DFT results

| Compound | Space group | Theory | Remark | Enthalpy of formation [eV per atom] | measured |
|---|---|---|---|---|---|
| Mn-Au compound MnAu₃ | Pm3̄m, no. 221 | r2SCAN meta-GGA | - | -0.19 | - |
| alpha-ZnCl₂ | - | r2SCAN meta-GGA | - | -1.38 | formation enthalpy -415.3 kJ/mol (α, 298 K) |
| SiC | P42/mnm | r2SCAN meta-GGA | - | -0.21 | SiC (cubic, beta, F-43m): formation enthalpy -65.3 kJ/mol (298.15 K) |
| Hf-Ga-Bi compound Hf₆GaBi₂ | P6̄2m, no. 189 | r2SCAN meta-GGA | - | -0.34 | - |
| KRuBr₆ (potassium ruthenium bromide) | F4̄3m, no. 216 | r2SCAN+rVV10 | - | -0.69 | - |
| Li₂TlCl₅ (lithium thallium chloride) | I4mm, no. 107 | DFT (PBEsol) | - | -1.23 | - |
| CuNiMnS₄ (copper nickel manganese sulfide) | Imma, no. 74 | r2SCAN meta-GGA | - | -0.61 | - |
| ZrSnF₆ (zirconium tin fluoride) | P2/c, no. 13 | r2SCAN+rVV10 | - | -3.48 | - |
| delafossite CuGaO₂ | - | r2SCAN+D3(BJ) | doubtful: it includes the strain energy of another functional's geometry | -1.51 | - |
| rock-salt YSb | Fm-3m | optB86b-vdW | - | -1.23 | formation enthalpy -50 kcal/mol (NaCl type) |
| Mo₂Be₂C₃ (molybdenum beryllium carbide) | R3̄m, no. 166 | r2SCAN meta-GGA | - | -0.01 | - |
| Mg₂CoCl₆ (magnesium cobalt chloride) | P3̄1m, no. 162 | r2SCAN+U+rVV10 | - | -1.79 | - |
| HfTaS2Se2 | Cm | r2SCAN+D3(BJ) | - | -1.37 | - |
| AlB2-type ZrB2 | P6/mmm | vdW-DF3-opt2 | - | -1.05 | formation enthalpy -308.78 kJ/mol |
| NiAsTe4 | P2/m | r2SCAN+rVV10 | - | -0.04 | - |
| Mn₂GeO₆ | Cmmm, no. 65 | r2SCAN meta-GGA | - | -1.94 | - |
| YGaSe₂ (yttrium gallium selenide) | Pm, no. 6 | DFT (PBEsol) | - | -1.32 | - |
| Sr₂LaSbO₆ | C2/m, no. 12 | optB88-vdW | - | -2.95 | - |
| Ce₂OBr₃ | C2/m, no. 12 | r2SCAN+rVV10 | - | -2.58 | - |
| ScPd₅As (scandium palladium arsenide) | P4/mmm, no. 123 | r2SCAN meta-GGA | - | -0.73 | - |
| PdGeS₄ | P2/m, no. 10 | rVV10 | - | -0.33 | - |
| Sr2IrZn | Amm2 | r2SCAN meta-GGA | - | -0.30 | - |
| As₂SSe₂ | Immm, no. 71 | DFT (PBEsol) | - | -0.06 | - |
| MgAl₂B₆ (magnesium aluminum boride) | P6/mmm, no. 191 | rSCAN | - | -0.16 | - |